- PdMg$_{2}$Si$_{2}$ (I4$_{1}$/amd): anisotropic Eliashberg theory in PBEsol anisotropic Eliashberg T$_{c}$ 2.7 K
- Ga$_{3}$InZn (I4mm): anisotropic Eliashberg theory in PBEsol anisotropic Eliashberg T$_{c}$ 3.8 K
- HgPb2 (I4/mmm): anisotropic Eliashberg theory in PBEsol anisotropic Eliashberg T$_{c}$ 3.4 K
- In$_{2}$IrLi (Fm-3m): anisotropic Eliashberg theory in PBEsol anisotropic Eliashberg T$_{c}$ 0.1 K
- PtCa (P6$_{3}$/mmc): anisotropic Eliashberg theory in PBEsol anisotropic Eliashberg T$_{c}$ 0.0 K
- NaCl-type CdTe: anisotropic Eliashberg theory in PBEsol anisotropic Eliashberg T$_{c}$ 6.1 K
- RuSc$_{2}$Li (Fm-3m): anisotropic Eliashberg theory in PBEsol anisotropic Eliashberg T$_{c}$ 0.1 K
- TlPdLa (P-62m): anisotropic Eliashberg theory in PBEsol anisotropic Eliashberg T$_{c}$ 1.9 K
- YPd2Al3 (P6/mmm): anisotropic Eliashberg theory in PBEsol anisotropic Eliashberg T$_{c}$ 0.7 K
- Al$_{2}$CaSrGe$_{2}$ (P-6m2): anisotropic Eliashberg theory in PBEsol anisotropic Eliashberg T$_{c}$ 0.9 K
- Mg$_{2}$Th (P6$_{3}$/mmc): anisotropic Eliashberg theory in PBEsol anisotropic Eliashberg T$_{c}$ 3.1 K